Hf10Ge7 [P-31m] by DFT-r2SCAN → nearest-neighbour bond length d(Hf–Ge) 2.59 Å, closest Hf–Hf contact distance 2.82 Å
Ti2MnFe3 [R-3m] by r2SCAN+SOC → orbital magnetic moment of titanium with spins along c -0.012 Bohr magnetons